Simulation summary

Within r2SCAN, HfCr$_5$P$_3$ (P2$_1$/m, #11) is found to have a plasma frequency of 1.68 eV, a rms Fermi velocity of 1.53 ×10⁵ m/s, a resistivity times mean free path of 29.1 ×10⁻¹⁶ Ω m², a lowest plasma frequency of 1.11 eV, a highest plasma frequency of 1.92 eV and a resistivity times mean free path along best axis of 23.4 ×10⁻¹⁶ Ω m².
Within r2SCAN, Fe3Ir2Pt (P4/mmm) is found to have a plasma frequency of 4.26 eV, a rms Fermi velocity of 4.29 ×10⁵ m/s, a resistivity times mean free path of 12.5 ×10⁻¹⁶ Ω m², a lowest plasma frequency of 3.61 eV, a highest plasma frequency of 5.33 eV and a resistivity times mean free path along best axis of 7.41 ×10⁻¹⁶ Ω m².
Within r2SCAN, Ba$_2$Sr$_3$Si$_4$ (P2$_1$/c, #14) is found to have a plasma frequency of 0.84 eV, a rms Fermi velocity of 1.42 ×10⁵ m/s, a resistivity times mean free path of 108 ×10⁻¹⁶ Ω m², a lowest plasma frequency of 0.70 eV, a highest plasma frequency of 1.05 eV and a resistivity times mean free path along best axis of 74.0 ×10⁻¹⁶ Ω m².
Ti$_5$H$_6$ (Immm, #71) was studied in r2SCAN, where its plasma frequency equals 2.75 eV, its rms Fermi velocity equals 2.53 ×10⁵ m/s, its resistivity times mean free path equals 17.8 ×10⁻¹⁶ Ω m², its lowest plasma frequency equals 1.84 eV, its highest plasma frequency equals 3.47 eV and its resistivity times mean free path along best axis equals 11.6 ×10⁻¹⁶ Ω m².